Calculations on CaCoNiSn2 (I-4m2) with r²SCAN yield a longitudinal speed of sound in a polycrystal of 4.092 km/s, a transverse speed of sound in a polycrystal of 1.965 km/s and an elastic Debye temperature of 240.6 K.
With r²SCAN, we obtain for the rhombohedral B12 Cl1 Cs3 H12 (01-12) surface (R-3m) (half a plane of Cs<sub>2</sub>H<sub>4</sub> termination above H) a surface energy of 0.18 J/m².
Calculations on the (10-11) surface of Sr6BiAl(BO3)6 (R-3) (ending in half a plane of AlO2 over O) with r²SCAN yield an outer atoms move out from slab middle (Al) of -0.27 Å.
Calculations on monoclinic O2 Tl2 Zn1 (C2/c) with r²SCAN yield a calculated least direct gap of 0.60 eV.
Calculations on Zr2AgAu (Pmma) with r²SCAN yield a formation energy of -0.37 eV per atom.
With r²SCAN, we obtain for PrNi9In2 (P4/mbm) a nearest neighbours (Ni–Ni) of 2.37 Å, a nearest neighbours (Ni–In) of 2.64 Å and a nearest neighbours (Pr–Ni) of 3.04 Å.
With r²SCAN+rVV10 with HSE06 band edges, we obtain for a WN(10-10)/HgCdTe<sub>2</sub>(001) [zincblende (100)] stack (remark: this method failed a lab check: a barrier's change between two metals on one substrate) an electron barrier of 0.37 eV and a hole barrier of 0.06 eV.
With GGA-PBEsol, we obtain for a substitutional lutetium impurity at the scandium site (LuSc) in monoclinic Al1 La2 O6 Sc1 (P2<sub>1</sub>/c) (1/4 substitution) a substitution energy of 0.74 eV.
With r²SCAN, we obtain for orthorhombic Ag1 Cu2 Ga1 (Pmmn) a states at the Fermi level per eV per atom of its element (Cu 3d) of 0.11, a states at the Fermi level per eV per atom of its element (Ag 4d) of 0.068, a states at the Fermi level per eV per atom of its element (Ga 4s) of 0.096 and a states at the Fermi level per eV per atom of its element (Ga 4p) of 0.49.
With r²SCAN, we obtain for tetragonal Al5 Fe4 Ru1 (P4/mmm) a mean Bader charge (Fe) of -1.38 e, a mean Bader charge (Ru) of -2.57 e and a mean Bader charge (Al) of 1.62 e.
Calculations on tetragonal Fe1 Rh1 V4 (P4/mmm) with r²SCAN yield a field gradient Vzz (Fe) of -2.87 ×10²¹ V/m², a field gradient's asymmetry (Fe) of 0.00, a field gradient Vzz (Rh) of -7.01 ×10²¹ V/m² and a field gradient's asymmetry (Rh) of 0.00.
With r²SCAN, we obtain for tetragonal Ca1 Ni1 Sb2 (P4/nmm) a volume of 23.4 Å³ per atom.